DFT results

compound  symmetry  theory  remark  TO phonon at Γ [cm⁻¹]
KEuGeS$_{4}$  P2$_{1}$  HSEsol  the highest polar mode's  430